crystal & space group & theory & result \\
\hline
KZnSb & P63/mmc & r²SCAN & unit cell volume (6 atoms) 187.0 Å³ \\
Mg$_2$PbSnTe$_4$ & Pmm2 & r2SCAN+rVV10 & unit cell volume 238.1 Å³; number of atoms in the cell 8; volume per atom 29.76 Å³ \\
Ru$_2$Cu$_3$Al$_5$ & P4/mmm & SevenNet-l3i5 (machine-learned potential) & unit cell volume (Z = 1) 133.8 Å³; volume per atom 13.38 Å³ \\
BaPdO$_3$ & Pm$\bar{3}$m & GGA-PBEsol & unit cell volume (Z = 1) 65.39 Å³ \\